Calculated properties

orthorhombic Sr(OH)<sub>2</sub> [No. 62], electrons as charge carriers by HSE06 with spin–orbit coupling -> Seebeck coefficient α for a doping density of 1e+18/cm³ at 300 K -395 uV/K, Seebeck coefficient α for a doping density of 1e+19/cm³ at 300 K -205 uV/K, Seebeck coefficient α for a doping density of 1e+20/cm³ at 300 K -64 uV/K
trigonal Al<sub>3</sub>O<sub>4</sub> [No. 147] by r²SCAN -> cell volume per atom 9.0 Å³ per atom
monoclinic NbIr<sub>4</sub>Zn<sub>3</sub> [No. 12] by GGA-PBEsol -> cell volume per atom 14.3 Å³ per atom
monoclinic C<sub>14</sub>H<sub>12</sub>N<sub>2</sub>O<sub>2</sub> [No. 7] by r2SCAN+rVV10 -> nearest-neighbour H–O distance 1.02 angstrom, nearest-neighbour C–H distance 1.08 angstrom, nearest-neighbour C–O distance 1.23 angstrom, nearest-neighbour C–N distance 1.30 angstrom, closest C–C contact distance 1.38 angstrom
KH2SeI [Pmma] by r2SCAN+rVV10 -> hole density-of-states effective mass 2.6 m_e, N<sub>v</sub> at 300 K 1e+20 per cm³, energy spacing of the two uppermost valence bands 0.00 eV
trigonal KAgPuCl<sub>6</sub> [No. 163] by r2SCAN+U -> magnitude of the spin contribution to the plutonium magnetic moment in the presence of SOC 3.70 Bohr magnetons, net spin moment with SOC 3.86 μB per formula unit
monoclinic MgFeGe<sub>2</sub>O<sub>6</sub> [No. 15] by r2SCAN+U -> Mg RMS displacement per axis at 298 K 0.077 angstrom, Fe RMS displacement per axis at 298 K 0.072 angstrom, Ge RMS displacement per axis at 298 K 0.063 angstrom, O RMS displacement per axis at 298 K 0.079 angstrom
orthorhombic Y<sub>2</sub>Se<sub>2</sub>S [No. 71] by r2SCAN+rVV10 -> yttrium 4d occupation number per atom 1.8, selenium 4p occupation number per atom 4.7, selenium 4p band centre (filled states only, valence band top at zero) -1.80 eV, sulfur 3p occupation number per atom 4.8, sulfur 3p band centre (filled states only, valence band top at zero) -2.23 eV
tetragonal MnFeGa<sub>2</sub> [No. 123], (111) slab by r²SCAN -> surface energy γ 1.27 J m⁻²
Ca2CoB10 [Pbam] by r²SCAN -> DOS at the Fermi level 0.047 per eV per atom
tetragonal BaCu<sub>4</sub>VO(PO<sub>4</sub>)<sub>4</sub> [No. 90] by r2SCAN+U -> magnetization M 0.00 μB/atom
rhombohedral ordered Sn<sub>0.25</sub>Ge<sub>0.75</sub> [No. 160], (11-20) slab, 6.3 Å film, hydrogen-capped by r²SCAN -> nucleus-to-nucleus film thickness excluding hydrogen atoms 4.285 angstrom, shortest distance between non-H atoms 2.442 angstrom
P-3m1 Ta2C(0001) on Fm-3m Li3Sb(111) by r2SCAN+rVV10 -> shortest interatomic distance across the interface 2.78 angstrom, interface dipole potential step ΔV 2.94 eV
monoclinic Bi<sub>2</sub>NiTcO<sub>6</sub> [No. 15] by r2SCAN+U -> bulk modulus 123 GPa
monoclinic Li<sub>2</sub>MnSiO<sub>4</sub> [No. 7], at 300 K by r2SCAN+U -> lattice thermal conductivity (κ<sub>l</sub>) along [100] 8.8 W m⁻¹ K⁻¹, κ<sub>ph</sub> ∥ b 7.0 W m⁻¹ K⁻¹, LTC along the c-axis 7.8 W m⁻¹ K⁻¹
CaLaAuSn [F-43m] by r²SCAN -> elastic stiffness C11 93.3 GPa, elastic stiffness C12 36.9 GPa, elastic stiffness C44 21.9 GPa